Simulation summary

Task: estimate the DFT-PBEsol result for TiNb2 (Cmmm) (remark: without LO-TO splitting).
Answer: ω_max(Γ) 229 cm-1

Q: What does DFT (LDA) give for In2CdF4 (I4/mmm) ((001) in-plane biaxial strain of +3.6%) (remark: without LO-TO splitting)?
A: The ω_max(Γ) is 364 cm-1.

Task: estimate the DFT-PBEsol result for Co2Pt3Ni2 (I4mm) (remark: without LO-TO splitting).
Answer: ω_max(Γ) 263 cm-1

Task: estimate the DFT-PBEsol result for BaAgBr6 (R-3m) (remark: without LO-TO splitting).
Answer: ω_max(Γ) 188 cm-1

Task: estimate the DFT-r2SCAN result for GaAl3P3Sb (Cm) (pressure: 2 GPa) (remark: without LO-TO splitting).
Answer: ω_max(Γ) 438 cm-1

Task: estimate the HSE12 result for Nb4W (I4/m) (remark: doubtful: the k-mesh, or the interpolation on it, may be too coarse; without LO-TO splitting).
Answer: ω_max(Γ) 221 cm-1

Task: estimate the DFT-r2SCAN result for ThCdNAs (R-3m) (uniaxially strained by +1.5% along [11-20], zero transverse strain) (remark: without LO-TO splitting).
Answer: ω_max(Γ) 542 cm-1

Task: estimate the HISS result for LaHS2 (P21/m) (uniaxial strain ∥ [100]: -2%) (remark: without LO-TO splitting).
Answer: ω_max(Γ) 2784 cm-1

Q: What does DFT-r2SCAN give for Cs3Ir2H9 (P63/mmc) (remark: without LO-TO splitting)?
A: The ω_max(Γ) is 2129 cm-1.

Task: estimate the PET-OMat-S (machine-learned potential) result for Ru2Mo2Si3Ge (P4mm) (remark: without LO-TO splitting).
Answer: ω_max(Γ) 408 cm-1

Q: What does MACE-MPA-0 (machine-learned potential) give for BaPdSiGe2 (I4mm) (+3% biaxial strain in the (100) plane, other dimensions held) (remark: without LO-TO splitting)?
A: The ω_max(Γ) is 226 cm-1.

Q: What does BEEF-vdW give for L21 TaNi2Al (remark: without LO-TO splitting)?
A: The ω_max(Γ) is 292 cm-1.

Q: What does SevenNet-0 (machine-learned potential) give for Cr3Si (trichromium silicide) (Fm-3m) (uniaxial strain ∥ [001]: -0.8%) (remark: without LO-TO splitting)?
A: The ω_max(Γ) is 320 cm-1.

Q: What does DFT-r2SCAN give for LiLa(CN2)2 (P21/m) (remark: without LO-TO splitting)?
A: The ω_max(Γ) is 2153 cm-1.

Q: What does DFT-PBEsol give for Ba4O3 (P-43m) (+3.6% biaxial strain in the (111) plane) (remark: without LO-TO splitting)?
A: The ω_max(Γ) is 324 cm-1.

Q: What does DFT-PBEsol give for SrMgTi2N4 (P4mm) (remark: without LO-TO splitting)?
A: The ω_max(Γ) is 839 cm-1.

Q: What does PET-OMAD-S (machine-learned potential) give for Mg2Pb2SSe3 (P3m1) (on the lattice of Mg2Hg2SSe3) (remark: without LO-TO splitting)?
A: The ω_max(Γ) is 395 cm-1.

Task: estimate the MACE-MPA-0 (machine-learned potential) result for BaPtSi3 (I4mm) (remark: without LO-TO splitting).
Answer: ω_max(Γ) 329 cm-1

Task: estimate the DFT-HSE06 result for Cd3Zn2Se2Te3 (Imm2) ((010) in-plane biaxial strain of +1%) (remark: without LO-TO splitting).
Answer: ω_max(Γ) 196 cm-1

Task: estimate the r2SCAN+rVV10 result for YInS3 (P21/m) (remark: without LO-TO splitting).
Answer: ω_max(Γ) 379 cm-1

Task: estimate the PET-OMAD-S (machine-learned potential) result for Pt3AgIn2 (P4/mmm) (remark: without LO-TO splitting).
Answer: ω_max(Γ) 178 cm-1

Task: estimate the PET-OMAD-S (machine-learned potential) result for HgPbS2 (P-4m2) (at 0.5 GPa) (remark: without LO-TO splitting).
Answer: ω_max(Γ) 250 cm-1

Q: What does DFT-PBEsol give for Zn2ZrN2 (P-3m1) (remark: without LO-TO splitting)?
A: The ω_max(Γ) is 512 cm-1.

Q: What does DFT-r2SCAN give for Ti2SnO6 (P42/mnm) (remark: without LO-TO splitting)?
A: The ω_max(Γ) is 793 cm-1.

Q: What does r2SCAN+U give for Y5W2O12 (C2/m) (remark: has imaginary modes; without LO-TO splitting)?
A: The ω_max(Γ) is 825 cm-1.

Q: What does DFT-PBEsol give for Ba4SbICl4 (Cm) (+0.5% uniaxial strain along [010]) (remark: without LO-TO splitting)?
A: The ω_max(Γ) is 187 cm-1.

Q: What does DFT-r2SCAN give for ScGaAlN3 (Imm2) (pressure: 5 GPa) (remark: without LO-TO splitting)?
A: The ω_max(Γ) is 669 cm-1.

Task: estimate the DFT-r2SCAN result for Ba2SrMoO6 (I4/m) (remark: has imaginary modes; without LO-TO splitting).
Answer: ω_max(Γ) 785 cm-1

Q: What does PET-MAD-S 1.6 (machine-learned potential) give for Ti2RuMoC4 (P2/m) (remark: without LO-TO splitting)?
A: The ω_max(Γ) is 701 cm-1.

Task: estimate the SevenNet-0 (machine-learned potential) result for Co6Zn3Si2Ge (Cmmm) ((001) in-plane biaxial strain of +2%) (remark: without LO-TO splitting).
Answer: ω_max(Γ) 337 cm-1

Q: What does PBEsol+U give for double perovskite Mn2FeReO6 (remark: without LO-TO splitting)?
A: The ω_max(Γ) is 725 cm-1.

Q: What does PET-MAD-S 1.6 (machine-learned potential) give for Mg3Be3Se4Te2 (P3m1) (keeping the Cd3Be3Se4Te2 lattice) (remark: without LO-TO splitting)?
A: The ω_max(Γ) is 516 cm-1.